Calculated properties

BaGeSiS$_{4}$ (space group P2$_{1}$/m), Ga$_{Ge}$ defect by r2SCAN+rVV10 with HSE06 band edges -> zero-phonon line (ZPL) for electron capture at q = 0 1.88 eV, Franck-Condon shift d$_{FC}$ for capture of an electron by a center of charge 0 0.82 eV, mean phonon energy of the q → q − 1 electron-capture transition with q = 0 30 meV, lower bound on the electron–phonon coupling strength (Huang–Rhys S) for electron capture at defect charge 0 27.4, classical barrier for electron capture by multiphonon emission at a center of charge 0 0.34 eV, emission maximum assuming radiative electron capture by a center of charge 0 1.06 eV
Ba$_{4}$In$_{2}$Te$_{2}$Se$_{5}$ (space group P4/mbm), K$_{Ba}$ defect, at (0, 0, 0.29) on a 4e lattice site by r2SCAN+rVV10 with HSE06 band edges (remark: further charges may be stable) -> zero-phonon line (ZPL) for electron capture at q = 0 2.18 eV, Franck-Condon shift d$_{FC}$ for capture of an electron by a center of charge 0 0.46 eV, mean phonon energy of the q → q − 1 electron-capture transition with q = 0 14 meV, lower bound on the electron–phonon coupling strength (Huang–Rhys S) for electron capture at defect charge 0 32.2, classical barrier for electron capture by multiphonon emission at a center of charge 0 1.59 eV, emission maximum assuming radiative electron capture by a center of charge 0 1.72 eV
olivine-type MgAl$_{2}$S$_{4}$, S$_{i}$ defect by r2SCAN with HSE06 band edges -> E$_{ZPL}$ (hole capture, initial charge -2) 2.66 eV, relaxation energy for hole capture in charge state -2 0.85 eV, average phonon energy for hole capture in charge state -2 36 meV, lower bound to the Huang-Rhys S factor for hole capture at a centre in charge state -2 23.3, classical nonradiative hole-trapping barrier (defect charge -2 before capture) 0.97 eV, luminescence peak if a centre of charge -2 captures a hole radiatively 1.81 eV
Zr$_{3}$SiO$_{8}$ (space group I$\bar{4}$2m), V$_{O}$ defect, Wyck. 8i, x/a = 0.2, y/b = 0.2, z/c = 0.42 by r2SCAN with HSE06 band edges -> E$_{ZPL}$ (hole capture, initial charge 0) 3.57 eV, relaxation energy for hole capture in charge state 0 1.54 eV, average phonon energy for hole capture in charge state 0 57 meV, lower bound to the Huang-Rhys S factor for hole capture at a centre in charge state 0 27.0, classical nonradiative hole-trapping barrier (defect charge 0 before capture) 0.67 eV, luminescence peak if a centre of charge 0 captures a hole radiatively 2.03 eV
ScSbTe$_{3}$ (space group Pnma), Sc$_{i}$ defect by r2SCAN+rVV10 with HSE06 band edges -> E$_{ZPL}$ (hole capture, initial charge +2) 0.60 eV, relaxation energy for hole capture in charge state +2 0.20 eV, average phonon energy for hole capture in charge state +2 22 meV, lower bound to the Huang-Rhys S factor for hole capture at a centre in charge state +2 9.0, classical nonradiative hole-trapping barrier (defect charge +2 before capture) 0.20 eV, luminescence peak if a centre of charge +2 captures a hole radiatively 0.40 eV
CaTi$_{2}$O$_{5}$ (space group Pbam), N$_{O}$ defect, Wyck. 4h, x/a = 0.16, y/b = 0.07, z/c = 0.5 by r2SCAN with HSE06 band edges (remark: further charges may be stable) -> zero-phonon line (ZPL) for electron capture at q = 0 2.48 eV, Franck-Condon shift d$_{FC}$ for capture of an electron by a center of charge 0 1.06 eV, mean phonon energy of the q → q − 1 electron-capture transition with q = 0 66 meV, lower bound on the electron–phonon coupling strength (Huang–Rhys S) for electron capture at defect charge 0 16.1, classical barrier for electron capture by multiphonon emission at a center of charge 0 0.48 eV, emission maximum assuming radiative electron capture by a center of charge 0 1.43 eV
BaMo$_{3}$O$_{10}$ (space group P2$_{1}$/c), N$_{O}$ defect, at (0.37, 0.12, 0.11) on a 4e lattice site by r2SCAN with HSE06 band edges -> zero-phonon line (ZPL) for electron capture at q = 0 1.89 eV, Franck-Condon shift d$_{FC}$ for capture of an electron by a center of charge 0 1.17 eV, mean phonon energy of the q → q − 1 electron-capture transition with q = 0 55 meV, lower bound on the electron–phonon coupling strength (Huang–Rhys S) for electron capture at defect charge 0 21.2, classical barrier for electron capture by multiphonon emission at a center of charge 0 0.11 eV, emission maximum assuming radiative electron capture by a center of charge 0 0.72 eV
Hf$_{2}$ON$_{2}$ (space group I4/mmm), Nb$_{Hf}$ defect by r2SCAN with HSE06 band edges (remark: further charges may be stable) -> E$_{ZPL}$ (hole capture, initial charge 0) 2.29 eV, relaxation energy for hole capture in charge state 0 0.56 eV, average phonon energy for hole capture in charge state 0 83 meV, lower bound to the Huang-Rhys S factor for hole capture at a centre in charge state 0 6.7, luminescence peak if a centre of charge 0 captures a hole radiatively 1.73 eV
BaSrZn$_{2}$O$_{2}$Se$_{2}$ (space group P3m1), V$_{O}$ defect, Wyckoff position 1c at (2/3, 1/3, 0.45) by r2SCAN with HSE06 band edges (remark: further charges may be stable) -> zero-phonon line (ZPL) for electron capture at q = +2 1.72 eV, Franck-Condon shift d$_{FC}$ for capture of an electron by a center of charge +2 0.91 eV, mean phonon energy of the q → q − 1 electron-capture transition with q = +2 16 meV, lower bound on the electron–phonon coupling strength (Huang–Rhys S) for electron capture at defect charge +2 57.2, classical barrier for electron capture by multiphonon emission at a center of charge +2 0.18 eV, emission maximum assuming radiative electron capture by a center of charge +2 0.81 eV
CaY2O4 (space group Cmcm), N on O's site, site 4a at 0 0 0 by r2SCAN with HSE06 band edges -> zero-phonon line (ZPL) for electron capture at q = 0 2.67 eV
Ba$_{2}$AgSb (space group Fm$\bar{3}$m), H$_{i}$ defect by r2SCAN+rVV10 with HSE06 band edges -> E$_{ZPL}$ (hole capture, initial charge -1) 0.25 eV, relaxation energy for hole capture in charge state -1 0.11 eV, average phonon energy for hole capture in charge state -1 17 meV, lower bound to the Huang-Rhys S factor for hole capture at a centre in charge state -1 6.4, classical nonradiative hole-trapping barrier (defect charge -1 before capture) 0.04 eV
cubic La2O3 (space group Ia-3), S on O's site by HSE06 (remark: further charges may be stable) -> E$_{ZPL}$ (hole capture, initial charge -1) 4.56 eV, relaxation energy for hole capture in charge state -1 0.86 eV, average phonon energy for hole capture in charge state -1 46 meV, lower bound to the Huang-Rhys S factor for hole capture at a centre in charge state -1 18.7, classical nonradiative hole-trapping barrier (defect charge -1 before capture) 3.96 eV, luminescence peak if a centre of charge -1 captures a hole radiatively 3.69 eV
Rb$_{2}$K$_{2}$OI$_{2}$ (space group I4/mmm), V$_{I}$ defect by r2SCAN+rVV10 with HSE06 band edges -> zero-phonon line (ZPL) for electron capture at q = +1 1.35 eV, Franck-Condon shift d$_{FC}$ for capture of an electron by a center of charge +1 0.50 eV, mean phonon energy of the q → q − 1 electron-capture transition with q = +1 23 meV, lower bound on the electron–phonon coupling strength (Huang–Rhys S) for electron capture at defect charge +1 21.4, classical barrier for electron capture by multiphonon emission at a center of charge +1 0.36 eV, emission maximum assuming radiative electron capture by a center of charge +1 0.85 eV
KAgO (space group I4/mmm), Ni$_{Ag}$ defect by r2SCAN with HSE06 band edges -> zero-phonon line (ZPL) for electron capture at q = +1 1.88 eV, Franck-Condon shift d$_{FC}$ for capture of an electron by a center of charge +1 0.41 eV, mean phonon energy of the q → q − 1 electron-capture transition with q = +1 50 meV, lower bound on the electron–phonon coupling strength (Huang–Rhys S) for electron capture at defect charge +1 8.1, classical barrier for electron capture by multiphonon emission at a center of charge +1 1.33 eV, emission maximum assuming radiative electron capture by a center of charge +1 1.48 eV
Cs$_{4}$Mg$_{3}$H$_{10}$ (space group Cmce), Sc$_{Mg}$ defect, frac. coords [0, 0.12, 0.84], Wyckoff symbol 8f by r2SCAN with HSE06 band edges (remark: further charges may be stable) -> E$_{ZPL}$ (hole capture, initial charge 0) 2.93 eV, relaxation energy for hole capture in charge state 0 0.64 eV, average phonon energy for hole capture in charge state 0 129 meV, classical nonradiative hole-trapping barrier (defect charge 0 before capture) 2.07 eV, luminescence peak if a centre of charge 0 captures a hole radiatively 2.30 eV, emission linewidth at room temperature for hole capture by the 0 charge state 0.68 eV
RbZn4(BO3)3 (space group P2/c), Zn vacancy, site 4g at 0.49 0.15 0.12 by r2SCAN with HSE06 band edges (remark: further charges may be stable) -> zero-phonon line (ZPL) for electron capture at q = -1 2.29 eV, Franck-Condon shift d$_{FC}$ for capture of an electron by a center of charge -1 1.24 eV, mean phonon energy of the q → q − 1 electron-capture transition with q = -1 84 meV, lower bound on the electron–phonon coupling strength (Huang–Rhys S) for electron capture at defect charge -1 14.8, classical barrier for electron capture by multiphonon emission at a center of charge -1 0.22 eV, emission maximum assuming radiative electron capture by a center of charge -1 1.05 eV
Li$_{4}$SrP$_{2}$ (space group R$\bar{3}$m), V$_{P}$ defect by r2SCAN with HSE06 band edges (remark: further charges may be stable) -> zero-phonon line (ZPL) for electron capture at q = +2 1.12 eV, Franck-Condon shift d$_{FC}$ for capture of an electron by a center of charge +2 0.35 eV, mean phonon energy of the q → q − 1 electron-capture transition with q = +2 41 meV, lower bound on the electron–phonon coupling strength (Huang–Rhys S) for electron capture at defect charge +2 8.7, classical barrier for electron capture by multiphonon emission at a center of charge +2 0.42 eV, emission maximum assuming radiative electron capture by a center of charge +2 0.77 eV
M-type LuTaO$_{4}$, Lu$_{i}$ defect by r2SCAN with HSE06 band edges -> E$_{ZPL}$ (hole capture, initial charge +2) 3.80 eV, relaxation energy for hole capture in charge state +2 0.62 eV, average phonon energy for hole capture in charge state +2 60 meV, classical nonradiative hole-trapping barrier (defect charge +2 before capture) 4.06 eV, luminescence peak if a centre of charge +2 captures a hole radiatively 3.18 eV, emission linewidth at room temperature for hole capture by the +2 charge state 0.50 eV
Ba$_{3}$Si$_{2}$B$_{6}$O$_{16}$ (space group P$\bar{1}$), Si$_{B}$ defect, Wyck. 2i, x/a = 0.32, y/b = 0.76, z/c = 0.3 by r2SCAN with HSE06 band edges -> E$_{ZPL}$ (hole capture, initial charge -2) 6.75 eV, relaxation energy for hole capture in charge state -2 1.09 eV, average phonon energy for hole capture in charge state -2 86 meV, lower bound to the Huang-Rhys S factor for hole capture at a centre in charge state -2 12.6, classical nonradiative hole-trapping barrier (defect charge -2 before capture) 7.35 eV, luminescence peak if a centre of charge -2 captures a hole radiatively 5.66 eV
WOF4 (space group I4), O vacancy by r2SCAN+rVV10 with HSE06 band edges (remark: further charges may be stable) -> E$_{ZPL}$ (hole capture, initial charge +1) 3.17 eV, relaxation energy for hole capture in charge state +1 1.10 eV, average phonon energy for hole capture in charge state +1 103 meV, lower bound to the Huang-Rhys S factor for hole capture at a centre in charge state +1 10.7, classical nonradiative hole-trapping barrier (defect charge +1 before capture) 0.98 eV, luminescence peak if a centre of charge +1 captures a hole radiatively 2.07 eV
Sc$_{2}$TeO$_{6}$ (space group P4$_{2}$/mnm), Mg$_{Sc}$ defect by r2SCAN with HSE06 band edges (remark: further charges may be stable) -> zero-phonon line (ZPL) for electron capture at q = 0 3.54 eV, Franck-Condon shift d$_{FC}$ for capture of an electron by a center of charge 0 1.23 eV, mean phonon energy of the q → q − 1 electron-capture transition with q = 0 57 meV, lower bound on the electron–phonon coupling strength (Huang–Rhys S) for electron capture at defect charge 0 21.4, classical barrier for electron capture by multiphonon emission at a center of charge 0 1.09 eV, emission maximum assuming radiative electron capture by a center of charge 0 2.31 eV
Y$_{3}$ScO$_{6}$ (space group Cmc2$_{1}$), N$_{O}$ defect, 4a site at (0, 0.48, 0.83) by r2SCAN with HSE06 band edges -> zero-phonon line (ZPL) for electron capture at q = 0 3.30 eV, Franck-Condon shift d$_{FC}$ for capture of an electron by a center of charge 0 1.08 eV, mean phonon energy of the q → q − 1 electron-capture transition with q = 0 59 meV, lower bound on the electron–phonon coupling strength (Huang–Rhys S) for electron capture at defect charge 0 18.4, emission maximum assuming radiative electron capture by a center of charge 0 2.22 eV
Bi$_{2}$OS$_{2}$ (space group P4/nmm), V$_{Bi}$ defect, direct coordinates 0.25 0.25 0.63, Wyckoff symbol 2c by r2SCAN+rVV10 with HSE06 band edges (remark: further charges may be stable) -> E$_{ZPL}$ (hole capture, initial charge 0) 0.88 eV, relaxation energy for hole capture in charge state 0 1.13 eV, average phonon energy for hole capture in charge state 0 7 meV, lower bound to the Huang-Rhys S factor for hole capture at a centre in charge state 0 168.7, classical nonradiative hole-trapping barrier (defect charge 0 before capture) 0.01 eV
Ag2Ga2Se3S (space group C2), Ga vacancy by r2SCAN with HSE06 band edges -> zero-phonon line (ZPL) for electron capture at q = 0 0.91 eV, Franck-Condon shift d$_{FC}$ for capture of an electron by a center of charge 0 0.11 eV, emission maximum assuming radiative electron capture by a center of charge 0 0.80 eV, full width at half maximum of the emission band at room temperature for electron capture at charge 0 0.18 eV
Ga$_{4}$SnS$_{7}$ (space group Pc), Sb$_{Sn}$ defect by r2SCAN with HSE06 band edges -> E$_{ZPL}$ (hole capture, initial charge 0) 2.24 eV, relaxation energy for hole capture in charge state 0 0.98 eV, average phonon energy for hole capture in charge state 0 21 meV, lower bound to the Huang-Rhys S factor for hole capture at a centre in charge state 0 47.1, classical nonradiative hole-trapping barrier (defect charge 0 before capture) 0.41 eV, luminescence peak if a centre of charge 0 captures a hole radiatively 1.26 eV
zircon-type HfSiO$_{4}$, Ta$_{Si}$ defect by r2SCAN with HSE06 band edges (remark: further charges may be stable) -> E$_{ZPL}$ (hole capture, initial charge 0) 5.18 eV, relaxation energy for hole capture in charge state 0 1.30 eV, average phonon energy for hole capture in charge state 0 70 meV, lower bound to the Huang-Rhys S factor for hole capture at a centre in charge state 0 18.5, classical nonradiative hole-trapping barrier (defect charge 0 before capture) 2.91 eV, luminescence peak if a centre of charge 0 captures a hole radiatively 3.89 eV
Ca$_{2}$BiF (space group P2$_{1}$/c), Bi$_{i}$ defect by r2SCAN+rVV10 with HSE06 band edges -> zero-phonon line (ZPL) for electron capture at q = 0 0.96 eV, Franck-Condon shift d$_{FC}$ for capture of an electron by a center of charge 0 0.69 eV
Cd$_{2}$Sn$_{2}$AsP$_{3}$ (space group C2), V$_{Sn}$ defect by r2SCAN+rVV10 with HSE06 band edges -> zero-phonon line (ZPL) for electron capture at q = +2 0.70 eV, Franck-Condon shift d$_{FC}$ for capture of an electron by a center of charge +2 0.48 eV
orthorhombic Cs$_{2}$SO$_{4}$, V$_{O}$ defect, direct coordinates 0.44 0.25 0.59, Wyckoff symbol 4c by r2SCAN with HSE06 band edges (remark: further charges may be stable; From another starting structure this defect rearranged the whole cell, so a lower form exists, its energies are upper limits, and its levels may be wrong) -> zero-phonon line (ZPL) for electron capture at q = +1 5.17 eV, Franck-Condon shift d$_{FC}$ for capture of an electron by a center of charge +1 1.70 eV, mean phonon energy of the q → q − 1 electron-capture transition with q = +1 88 meV, classical barrier for electron capture by multiphonon emission at a center of charge +1 1.77 eV, emission maximum assuming radiative electron capture by a center of charge +1 3.47 eV, full width at half maximum of the emission band at room temperature for electron capture at charge +1 0.94 eV
Pb4ZrTi3O12 (space group I4mm), Zr vacancy by r2SCAN with HSE06 band edges (remark: further charges may be stable) -> zero-phonon line (ZPL) for electron capture at q = 0 2.79 eV, Franck-Condon shift d$_{FC}$ for capture of an electron by a center of charge 0 0.77 eV, mean phonon energy of the q → q − 1 electron-capture transition with q = 0 110 meV, classical barrier for electron capture by multiphonon emission at a center of charge 0 1.31 eV, emission maximum assuming radiative electron capture by a center of charge 0 2.01 eV, full width at half maximum of the emission band at room temperature for electron capture at charge 0 0.70 eV
KBi$_{4}$F$_{13}$ (space group I$\bar{4}$), V$_{K}$ defect by r2SCAN with HSE06 band edges (remark: further charges may be stable) -> zero-phonon line (ZPL) for electron capture at q = 0 5.35 eV, Franck-Condon shift d$_{FC}$ for capture of an electron by a center of charge 0 2.76 eV, mean phonon energy of the q → q − 1 electron-capture transition with q = 0 43 meV, lower bound on the electron–phonon coupling strength (Huang–Rhys S) for electron capture at defect charge 0 64.5, classical barrier for electron capture by multiphonon emission at a center of charge 0 0.61 eV, emission maximum assuming radiative electron capture by a center of charge 0 2.59 eV
Zn$_{3}$WN$_{4}$ (space group Pmn2$_{1}$), Mn$_{Zn}$ defect, Wyckoff site 4b, x = 0.25, y = 0.33, z = 0.5 by r2SCAN with HSE06 band edges -> zero-phonon line (ZPL) for electron capture at q = +1 2.87 eV, Franck-Condon shift d$_{FC}$ for capture of an electron by a center of charge +1 0.52 eV, mean phonon energy of the q → q − 1 electron-capture transition with q = +1 74 meV, lower bound on the electron–phonon coupling strength (Huang–Rhys S) for electron capture at defect charge +1 7.0, emission maximum assuming radiative electron capture by a center of charge +1 2.35 eV